cubic PtSi in P2₁3; PET-OMat-S (machine-learned potential); cell volume 122.9 Å³; number of formula units Z 4
tetragonal SrGaN in P4/nmm; MACE-MPA-0 (machine-learned potential); cell volume 115.8 Å³; number of atoms in the cell 6; volume per atom 19.29 Å³